{"compound": "barium zincate (BaZnO2)", "space_group": "P3_121", "system": "(0001) facet, terminated by half a plane of Ba over O, from the bulk band edges", "method": "hybrid DFT (HSE06)", "surface electron affinity [eV]": 1.08}
{"compound": "Bi4O7 (1 0 0)", "space_group": "P-1", "system": "terminated by half a plane of Bi2O2 over BiO2, from the bulk band edges", "method": "hybrid DFT (HSE06)", "surface electron affinity [eV]": 3.23}
{"compound": "potassium hexabromoselenate (K2SeBr6)", "space_group": "P4/mnc", "system": "(1 0 1) facet, terminated by Br over KBr, from the bulk band edges", "method": "hybrid DFT (HSE06)", "surface electron affinity [eV]": 4.29}
{"compound": "CuY3O6 (1 -1 0)", "space_group": "P-1", "system": "terminated by O over O and O, from the bulk band edges", "method": "DFT (r2SCAN)", "surface electron affinity [eV]": 5.17}